Simulation summary

Crystal	Theory	Average phonon frequency (HSE06) [cm-1]	Harmonic ZPVE at the HSE06 level [meV/atom]	HSE06 frequency of the lowest cell-doubling zone-boundary mode (imaginary modes shown as negative) [cm-1]	Phonon ω_max (HSE06) [cm-1]	one-dimensional root-mean-square displacement of zinc at 0 K (HSE06) [Å]
stannite copper zinc silicon sulfide	harmonic phonons in HSE06 (as a correction to r2SCAN's)	237	44.2	64	547	0.04803